According to r²SCAN+rVV10, Cmcm La3TaO7(100) on Fm-3m CaO(100) has a work of separation of 0.845 J/m², a shortest distance across of 2.38 Å and an interface dipole of -1.25 eV.
At the r²SCAN+rVV10 level, hexagonal Na3As(10-10)/triclinic Ca2V2O7(001) shows a work of separation of 0.57 J/m², a shortest distance across of 2.20 Å and an interface dipole of -1.16 eV.